Computed values

Task: estimate the r2SCAN+rVV10 result for SrCuTe2Se4 (space group I-42m, tetragonal).
Answer: per-atom electron population of the occupied Cu(3d) states 9.7, centroid of the occupied Cu 3d PDOS (EF = 0) -2.08 eV, per-atom electron population of the occupied Te(5s) states 1.9, centroid of the occupied Te 5s PDOS (EF = 0) -11.37 eV, per-atom electron population of the occupied Te(5p) states 3.7 and centroid of the occupied Te 5p PDOS (EF = 0) -3.49 eV